DFT results

CdNi2O4 (space group I4_1/amd) by PBE+U -> unit cell volume (28 atoms) 321.2 Å³
HfGeTe4 (space group Cmc2_1) by PBE+D3(BJ) -> unit cell volume (Z = 4) 671.5 Å³, volume per atom 27.98 Å³
Co2Si-type Ni2Ge by DFT-PBE -> unit cell volume 143.8 Å³, number of formula units Z 4
Sr3Sc2Ag2O5Se2 (space group I4/mmm) by r2SCAN+D3(BJ) -> unit cell volume 470.5 Å³, number of atoms in the cell 28
LuHfN2 (space group R-3m) by DFT-PBEsol -> unit cell volume (hexagonal axes, Z = 3) 144.6 Å³, volume per atom 12.05 Å³
Ta3Nb3C2As4 (space group P-3m1) by MACE-MPA-0 (machine-learned potential) -> unit cell volume 186.1 Å³, number of atoms in the cell 12
Sr2ZnBiP (space group Cmc2_1) by r2SCAN+rVV10 -> unit cell volume 574.2 Å³, number of atoms in the cell 20
Ru2PtZn2Ga4 (space group I4/mmm) by DFT-r2SCAN -> unit cell volume 253.4 Å³, number of formula units Z 2